DFT results

the cadmium vanadium oxide CdVO$_3$ in Cmmm was studied in revTPSS (remark: another spin order may be lower), where its total magnetic moment equals 0.98 μB per formula unit.